DFT results

According to r2SCAN+U, Cu2NiO4 (copper nickel oxide) [Fdd2] has a TCW of -31 K. According to r²SCAN, Sr2NbMoO6 [P21/c] has a TCW of -606 K. According to r²SCAN, TlSr2RuO6 (thallium strontium ruthenium oxide) [C2/m] has a TCW of -54 K. At the r2SCAN+U level, Sr4V4O11 [Pm] shows a TCW of 135 K. According to r²SCAN, A15 Cr3Ir has a TCW of -2430 K. At the r2SCAN+U level, MnTiWO6 (manganese titanium tungsten oxide) [P-31c] shows a TCW of -21 K. At the r2SCAN+U level, Ra2MnB6O12 [R-3] shows a TCW of -0.57 K. According to r²SCAN, K2LiCrH6 (potassium lithium chromium hydride) [P-3m1] has a TCW of -11 K. At the r2SCAN+U level, Li5CrCl8 (lithium chromium chloride) [Cmmm] shows a TCW of 0.53 K. According to r2SCAN+U+rVV10, Cu(NO3)2 [P-1] has a TCW of 18 K. At the r²SCAN level, BaRuVO6 (barium ruthenium vanadium oxide) [P312] shows a TCW of -133 K. According to r²SCAN, AgAl2O(BO3)2 [C2] has a TCW of 10 K. At the r²SCAN level, La2ScTiS6 (lanthanum scandium titanium sulfide) [P2_1/c] shows a TCW of 11 K. At the r²SCAN level, Ca4GeBi [C2/c] shows a TCW of 15 K. According to r2SCAN+U, MnP4O11 [P-1] has a TCW of -1.1 K. According to r2SCAN+U, Fe3F8·2H2O [P-1] has a TCW of -382 K. In the lab, Fe3F8(H2O)2 (C2/m) shows a Curie-Weiss temperature of -240 K (magnetic susceptibility). According to r²SCAN, the Ti-V-Zn compound Ti2V2Zn [I4/mmm] (remark: The state that began with all its spins parallel has lost its moments, and lies 18 meV per spin above this order in r2SCAN, which is far less than parallel spins do in the model. So its spins don't follow the model, and none of these values can be relied on) has a TCW of -575 K. At the r2SCAN+U+rVV10 level, Pb2MnCl6 (lead manganese chloride) [P4_2/mnm] shows a TCW of -9.9 K. According to r2SCAN+U, Li5Ni7O12 (lithium nickel oxide) [C2] has a TCW of -127 K. According to r2SCAN+U, Mg(VO)2(PO4)2 [C2] has a TCW of 2.5 K. According to r²SCAN, AgCrO4 (silver chromium oxide) [P2_1/c] has a TCW of -205 K. At the r²SCAN level, Cs8Fe2O7 (cesium iron oxide) [P2_1/c] shows a TCW of -342 K. At the r²SCAN level, Gd(SeO3)Cl [Pnma] shows a TCW of -0.27 K. According to r²SCAN, Y8RuPd2 [C2/m] has a TCW of 29 K.